crystal & symmetry & method & result \\
\hline
Pt3Al5Si & C2/c & r²SCAN & platinum 5d density of states at the Fermi energy per eV per platinum atom 0.17; aluminum 3p density of states at the Fermi energy per eV per aluminum atom 0.36; silicon 3p density of states at the Fermi energy per eV per silicon atom 0.35 \\
MnCoSi2 & P4/mmm & r²SCAN & manganese 3d density of states at the Fermi energy per eV per manganese atom 0.22; cobalt 3d density of states at the Fermi energy per eV per cobalt atom 0.15; silicon 3p density of states at the Fermi energy per eV per silicon atom 0.047 \\